Computed values

Within LDA, MgCu4Sn (F-43m) is found to have a unit-cell volume (24 atoms) of 326.5 Å³. Ba2SiS4 (Ama2) was studied in GGA-PBEsol, where its volume of the unit cell equals 768.0 Å³ and its number of formula units Z equals 4.